Calculated properties

r2SCAN+rVV10 predicts that Ba14CaN6Na7 [R-3c, No. 167] has an energy above hull of 0.0 meV/atom, a cohesive energy of 2.97 eV/atom, a states at Fermi level of 0.39 per eV per atom, an unenhanced Sommerfeld coefficient of 26.0 mJ/(mol K²) and a density of 3.15 g/cm³. DFT (r2SCAN) gives Cu2InSc8 [C2/m, No. 12] an energy above hull of 45 meV/atom, a cohesive energy of 4.06 eV/atom, a states at Fermi level of 0.64 per eV per atom, an unenhanced Sommerfeld coefficient of 16.6 mJ/(mol K²) and a density of 4.22 g/cm³. DFT (r2SCAN) predicts that AuPdY2 [P2_1/m, No. 11] has an energy above hull of 0.0 meV/atom, a cohesive energy of 4.88 eV/atom, a states at Fermi level of 0.55 per eV per atom, an unenhanced Sommerfeld coefficient of 5.20 mJ/(mol K²), a density of 8.64 g/cm³ and a formation energy with spin-orbit coupling of -0.963 eV/atom. r2SCAN+rVV10 gives NiTaTe2 [P3m1, No. 156] an energy above hull of 51 meV/atom, a cohesive energy of 4.93 eV/atom, a states at Fermi level of 0.50 per eV per atom, an unenhanced Sommerfeld coefficient of 4.72 mJ/(mol K²), a density of 8.59 g/cm³ and a formation energy with spin-orbit coupling of -0.357 eV/atom. DFT (r2SCAN) predicts that Au4HfMg3 [P4/mmm, No. 123] has an energy above hull of 24 meV/atom, a cohesive energy of 3.73 eV/atom, a states at Fermi level of 0.38 per eV per atom, an unenhanced Sommerfeld coefficient of 7.12 mJ/(mol K²), a density of 12.01 g/cm³ and a formation energy with spin-orbit coupling of -0.592 eV/atom. DFT (r2SCAN) gives Ag3Au2Sc3 [P-62m, No. 189] an energy above hull of 55 meV/atom, a cohesive energy of 3.94 eV/atom, a states at Fermi level of 0.54 per eV per atom, an unenhanced Sommerfeld coefficient of 10.16 mJ/(mol K²), a density of 9.03 g/cm³ and a formation energy with spin-orbit coupling of -0.528 eV/atom. DFT (r2SCAN) gives RhPd2AuIn4 [R-3m] an energy above hull of 58 meV/atom, a cohesive energy of 3.76 eV/atom, a states at Fermi level of 0.43 per eV per atom, an unenhanced Sommerfeld coefficient of 8.16 mJ/(mol K²), a density of 11.36 g/cm³ and a formation energy with spin-orbit coupling of -0.428 eV/atom. DFT (r2SCAN) gives VMn2Rh [P4/mmm] an energy above hull of 0.0 meV/atom, a cohesive energy of 4.55 eV/atom, a states at Fermi level of 0.39 per eV per atom, an unenhanced Sommerfeld coefficient of 3.64 mJ/(mol K²) and a density of 7.97 g/cm³. DFT (r2SCAN) predicts that Al3CuLa4 [P4/mmm, No. 123] has an energy above hull of 88 meV/atom, a cohesive energy of 4.10 eV/atom, a states at Fermi level of 0.61 per eV per atom, an unenhanced Sommerfeld coefficient of 11.44 mJ/(mol K²) and a density of 5.42 g/cm³. DFT (r2SCAN) gives AgGa3Pd [C2/m, No. 12] an energy above hull of 97 meV/atom, a cohesive energy of 3.28 eV/atom, a states at Fermi level of 0.27 per eV per atom, an unenhanced Sommerfeld coefficient of 3.20 mJ/(mol K²) and a density of 8.24 g/cm³. DFT (r2SCAN) gives CaGa2Sc [Amm2, No. 38] an energy above hull of 70 meV/atom, a cohesive energy of 3.49 eV/atom, a states at Fermi level of 0.43 per eV per atom, an unenhanced Sommerfeld coefficient of 4.04 mJ/(mol K²) and a density of 4.09 g/cm³. DFT (r2SCAN) predicts that CaN2Sn3Sr6 [Cmmm, No. 65] has an energy above hull of 8 meV/atom, a cohesive energy of 3.51 eV/atom, a states at Fermi level of 0.10 per eV per atom, an unenhanced Sommerfeld coefficient of 2.9 mJ/(mol K²), a density of 4.62 g/cm³ and a formation energy with spin-orbit coupling of -0.825 eV/atom. DFT (r2SCAN) predicts that AlFe8Nb3 [P3m1, No. 156] has an energy above hull of 42 meV/atom, a cohesive energy of 5.09 eV/atom, a states at Fermi level of 0.76 per eV per atom, an unenhanced Sommerfeld coefficient of 21.5 mJ/(mol K²) and a density of 7.79 g/cm³. DFT (r2SCAN) gives FeNiP2Y [I-4m2, No. 119] an energy above hull of 41 meV/atom, a cohesive energy of 5.03 eV/atom, a states at Fermi level of 0.34 per eV per atom, an unenhanced Sommerfeld coefficient of 3.95 mJ/(mol K²) and a density of 6.26 g/cm³. r2SCAN+rVV10 gives GeSe3Sn [P-31m, No. 162] an energy above hull of 28 meV/atom, a cohesive energy of 3.47 eV/atom, a states at Fermi level of 0.44 per eV per atom, an unenhanced Sommerfeld coefficient of 5.25 mJ/(mol K²), a density of 5.47 g/cm³ and a formation energy with spin-orbit coupling of -0.340 eV/atom. DFT (r2SCAN) gives CaEu2IrO6 [P2_1/c, No. 14] an energy above hull of 14 meV/atom, a cohesive energy of 5.58 eV/atom, a states at Fermi level of 0.70 per eV per atom, an unenhanced Sommerfeld coefficient of 16.4 mJ/(mol K²), a density of 7.96 g/cm³ and a formation energy with spin-orbit coupling of -2.540 eV/atom.